r2SCAN predicts that YMn4Ga4Al4 (space group I4/mmm) has a plasma frequency of 3.65 eV, a rms Fermi velocity of 4.20 ×10⁵ m/s, a resistivity times mean free path of 18.0 ×10⁻¹⁶ Ω m², a lowest plasma frequency of 3.63 eV, a highest plasma frequency of 3.69 eV and a resistivity times mean free path along best axis of 16.7 ×10⁻¹⁶ Ω m².